Simulation summary

SrLaMo (No. 139) by DFT-r2SCAN => cell volume V 3069 Å³, number of atoms in the cell 84, volume per atom 36.54 Å³
fcc Co by DFT-r2SCAN => volume of the conventional unit cell 43.39 Å³, number of atoms in the cell 4, volume per atom 10.85 Å³
NaClF2 (R-3m) by PBEsol+D3(BJ) => unit cell volume (hexagonal axes) 177.2 Å³, number of formula units Z 3
InAsSe₃ (No. 148) by r2SCAN+rVV10 => volume of the conventional unit cell (hexagonal axes, 30 atoms) 782.7 Å³
Zn₃Y (No. 221) by DFT-r2SCAN => cell volume 75.82 Å³, number of formula units Z 1
TiSi3O8 (Cmmm) by PET-OMat-S (machine-learned potential) => conventional cell volume 208.6 Å³, number of atoms in the cell 24
NbRu4Al (F-43m) by DFT-HSE06 => volume of the conventional unit cell (24 atoms) 356.5 Å³
Ir₁₉Al₁₈Si₂₄ (No. 139) by DFT-r2SCAN => unit cell volume 1845 Å³, number of formula units Z 2
InScB₂S₆ (No. 148) by PET-OMat-S+D3(BJ) (machine-learned potential) => unit cell volume (hexagonal axes, 30 atoms) 569.9 Å³
Cu₂CdPbTe₄ (No. 121) by DFT-PBE => unit cell volume (Z = 2) 513.8 Å³, volume per atom 32.11 Å³
BaCaSr4In2O2 (I4/mmm) by DFT-r2SCAN => conventional cell volume 559.9 Å³, number of formula units Z 2
AuGeTe (No. 164) by r2SCAN+D4 => volume of the conventional unit cell (Z = 2) 168.5 Å³
Pb6SSeTe4 (Cm) by DFT-r2SCAN => unit-cell volume (24 atoms) 786.3 Å³
KFeHf₂O₆ (No. 38) by DFT-r2SCAN (remark: not the ground state) => conventional cell volume 275.8 Å³, number of formula units Z 2
Na₅CrCl₈ (No. 65) by r2SCAN+U+rVV10 => unit cell volume 662.2 Å³, number of atoms in the cell 28
HfTa₅Si₄ (No. 83) by PET-OMat-S (machine-learned potential) => cell volume (Z = 1) 161.6 Å³
Li2Be2PAs (P4mm) by PET-OMAD-S (machine-learned potential) => cell volume (6 atoms) 80.49 Å³
GaB2As2P (Amm2) by r2SCAN+rVV10 => unit cell volume (24 atoms) 479.7 Å³
Ba₂CoMnO₆ (No. 13) by r2SCAN+U => unit cell volume (Z = 2) 270.4 Å³, volume per atom 13.52 Å³
PbSnS2 (P3m1) by rev-vdW-DF2 => unit cell volume 126.2 Å³, number of formula units Z 1
LiAgTe (No. 216) by DFT (LDA) => conventional cell volume (12 atoms) 254.5 Å³
N₂H₈S₂O₅ (No. 1) by r2SCAN+D4 => conventional cell volume (17 atoms) 166.9 Å³, volume per atom 9.820 Å³
RuGe (No. 216) by DFT-PBE => unit cell volume (Z = 4) 165.7 Å³
Mg₄S₃Te (No. 160) by DFT-r2SCAN => volume of the unit cell (hexagonal axes, 24 atoms) 603.8 Å³, volume per atom 25.16 Å³